Simulation summary

crystal  symmetry  case  functional  remark  result
C10H10O2  P-1  -  r²SCAN+rVV10  -  energy separation between the two highest valence bands 0.01 eV
non-crystalline HfSiO₄  -  Ti_Si defect, averaged over sites, E_F = E_VBM, μ_Ti from ω-Ti and μ_Si from elemental Si  DFT (r2SCAN)  the same calculation in HSE06 failed its lab check; a learned potential made the glass  ΔE_f (charge state +1) -0.36 eV; ΔE_f (charge state 0) -0.37 eV; ΔE_f (charge state -1) 3.79 eV; ΔE_f (charge state -2) 8.06 eV
tetragonal NbSrNO₂  P4mm  -  DFT-PBEsol  -  atomic volume 14 A^3/atom
monoclinic GeSnSSe₃  Cm  -  hybrid DFT (HSE06)  -  theoretical minimum direct energy gap 1.139 eV
hexagonal PbAs₂O₆  P6₃/mcm  -  hybrid DFT (HSE06)  -  theoretical lowest direct bandgap 4.29 eV
orthorhombic Au₅PtY₆  Immm  -  DFT (r2SCAN)  -  unscreened Drude plasma energy 4.97 eV; smallest principal value of unscreened ħω_p 4.78 eV; lowest plasmon energy 12.04 eV; negative of the ratio of the real to the imaginary part of the permittivity at 633 nm 0.63; solar absorptance α_s (opaque) 37 %; visible light transmittance of a 10 nm film 56 %
trigonal AlMo₂ZrN₄  P3m1  -  r²SCAN+SOC  -  atomic volume 12 A^3/atom
tetragonal AgCu₃Sc₂  P4mm  -  DFT (r2SCAN)  -  real part of the dielectric function at 633 nm 5.8; imaginary part of the dielectric constant at a wavelength of 633 nm 16
a-La₀.₉Zr₀.₁O₀.₉₄N₀.₄ on top of GaN  -  -  r²SCAN with hybrid band edges  a learned potential made the glass  ΔE_v (barrier for holes from GaN into La₀.₉Zr₀.₁O₀.₉₄N₀.₄) -0.625 eV
cubic Laves phase Os₂Th  -  -  DFT (r2SCAN)  -  theoretical bandgap energy 0.0 eV
Hf4C2SbP  P-6m2  -  hybrid DFT (HSE06)  -  atomic volume 16 A^3/atom
hexagonal Cu₂YSb  P6₃/mmc  -  DFT-PBEsol  -  DOS near E_F (about ±0.2 eV) 0.119 states/eV per atom